Calculated properties

YF$_{3}$ [#62], interstitial Li ($\mathrm{Li_{i}}$) diffusion, orthorhombic, charge state +1 by r2SCAN meta-GGA → migration barrier along [0 1 0] 1.10 eV, upper bound to the energy barrier for migration in three dimensions 1.57 eV
BN [#194], interstitial In ($\mathrm{In_{i}}$) diffusion, hexagonal, charge state +1 by HSE06 hybrid DFT → E$_{mig}$ within the (0 0 1) plane 0.15 eV
SiC, Al migration by the interstitial mechanism, 3C, charge +3 by RPA+ on r2SCAN's orbitals (remark: this method missed its lab check) → E$_{m}$ (3D) 3.09 eV